First-principles data

Crystal  Space group  Theory  Resistivity at 300 K of a square wire 8 nm wide in r2SCAN, with any correction for spin-orbit coupling [μΩ cm]  Drude lifetime of the electrons at 300 K in r2SCAN, with any correction for spin-orbit coupling [fs]  Phonon-limited resistivity at 77 K by Ziman's formula in r2SCAN, with any correction for spin-orbit coupling [μΩ cm]  Plasma energy in r2SCAN, with any correction for spin-orbit coupling [eV]  Rise of the phonon-limited resistivity with temperature at 300 K in r2SCAN, with any correction for spin-orbit coupling [% per K]  Ratio of the highest to the lowest resistivity by direction
Ti2ScN3  P-3m1  r²SCAN  34.8  6.9  2.01  5.12  0.449  1.56